DFT results

compound; space group; system; method; sub-direct-gap refractive index n(532 nm); Δn at 532 nm (for hν < direct E_g)
delafossite AgAlO2; R-3m; gap: HSE06, wavelength: 532, thickness: 500; r2SCAN with independent particles and HSE06's gap, at 532 nm; 2.34; 0.130